Calculated properties

| Crystal | Space group | System | Theory | Cleavage energy [J/m2] |
|---|---|---|---|---|
| WMoS4 | Pm | sheet, 1 layer | PBE+D3(BJ) | 0.54 |